DFT results

r2SCAN predicts that Gd3SbO3 (space group C2/m) has a shear modulus of elasticity of 45 GPa and a Young's modulus of 118 GPa. r2SCAN gives the aluminum titanium nitride AlTi7N8 (space group Fm-3m) a shear modulus of elasticity of 194 GPa, a Young's modulus of 476 GPa, a negative ratio of transverse to axial strain of 0.23, a density ρ of 5.26 g/cm3, an inverse volume compressibility of 293 GPa and an A^U of 0.08. r2SCAN predicts that Ca3NiCu2Al6 intermetallic (space group R-3m) has a shear modulus of elasticity of 56.3 GPa, a Young's modulus of 136 GPa, a negative ratio of transverse to axial strain of 0.21, a density ρ of 3.57 g/cm3, an inverse volume compressibility of 79.0 GPa and an A^U of 0.03. r2SCAN+rVV10 predicts that KGeNbO5 (space group Pnma) has a shear modulus of elasticity of 43 GPa and a Young's modulus of 110 GPa. r2SCAN gives La3Mn4Sn4 intermetallic (space group Immm) a shear modulus of elasticity of 44.7 GPa, a Young's modulus of 109 GPa, a negative ratio of transverse to axial strain of 0.22, a density ρ of 6.76 g/cm3, an inverse volume compressibility of 65.3 GPa and an A^U of 0.30. r2SCAN predicts that Sr3Cu2Si2 (space group C2/m) has a shear modulus of elasticity of 21.5 GPa, a Young's modulus of 55.3 GPa, a negative ratio of transverse to axial strain of 0.29, a density ρ of 4.12 g/cm3, an inverse volume compressibility of 42.3 GPa and an A^U of 0.18. r2SCAN predicts that Zr4TaWTc4C5 (space group P4mm) has a shear modulus of elasticity of 158 GPa and a Young's modulus of 395 GPa. r2SCAN+D4 gives HfS2 (space group P63/mmc) a shear modulus of elasticity of 20 GPa and a Young's modulus of 52 GPa.